First-principles data

We ran r2SCAN+rVV10 on the (0001) surface of GaAlS3 (P-3m1) and found that its surface ionisation energy is 7.63 eV.
We ran r2SCAN+rVV10 on a (100)-oriented Cd5SSe4 surface (No. 119) (8.5 Å film) and found that its surface ionisation energy is 6.02 eV.
When a (100)-oriented ethylenediammonium tetrachlorocadmate surface (No. 14) (terminated by a half-occupied layer of Cd, with Cl beneath, from the bulk band edges) is calculated with r2SCAN+rVV10, the surface ionisation energy is 7.57 eV.
We ran hybrid DFT (HSE06) on a (100)-oriented Ga3Al2P3Sb2 surface (No. 44) (4.0 Å film) and found that its surface ionisation energy is 5.87 eV.
When a (100)-oriented CaAgAsO4 surface (No. 82) (5.6 Å film) is calculated with vdW-DF2, the surface ionisation energy is 6.58 eV.
We ran DFT (r2SCAN) on a (31-1)-oriented Ca2Ge3O8 surface (No. 12) and found that its surface ionisation energy is 6.77 eV.
We ran DFT (r2SCAN) on a (201)-oriented YSc3O6 surface (No. 206) (O-terminated, with ScO, Sc and 4 O beneath, from the bulk band edges) and found that its surface ionisation energy is 5.57 eV.
We ran r2SCAN+rVV10 on a (001)-oriented In4GaTe5 surface (No. 63) and found that its surface ionisation energy is 5.29 eV.
When a sheet of W2S2SeTe (Cm) (2 layers) is calculated with N12-SX (remark: doubtful), the surface ionisation energy is 6.10 eV.
We ran HLE17 on a (11-20)-oriented HgGa4As4S surface (No. 160) (8.0 Å film) and found that its surface ionisation energy is 6.49 eV.
We ran r2SCAN+U on a (210)-oriented schafarzikite-type NiSb2O4 surface (terminated by SbO2 (out of Ni2Sb2O4), with SbO2, SbO (out of SbO2), O, Ni2Sb2, O, O, 2 O (out of SbO2), 2 O (out of SbO2), Ni2Sb2O2 (out of Ni2Sb2O4) and SbO2 beneath, from the bulk band edges) and found that its surface ionisation energy is 6.76 eV.
We ran r2SCAN+D4 on a (110)-oriented P4Se5 surface (No. 33) and found that its surface ionisation energy is 5.82 eV.
We ran mTASK on a sheet of Pt3SeS5 (Cm) (1 layer) (remark: doubtful) and found that its surface ionisation energy is 6.20 eV.
When the (010) surface of La2W2O9 (P-1) (ending in 2 O over La, from the bulk band edges) is calculated with DFT (r2SCAN), the surface ionisation energy is 6.86 eV.
We ran HISS on a Te_S^{0} center in a sheet of InGaSTe (36-atom cell) (remark: doubtful) and found that its ionisation energy is 6.64 eV.
We ran DFT (r2SCAN) on a (111)-oriented iron trialuminide surface (No. 136) (Al-terminated, with 2 Al beneath, from the bulk band edges) and found that its surface ionisation energy is 4.49 eV.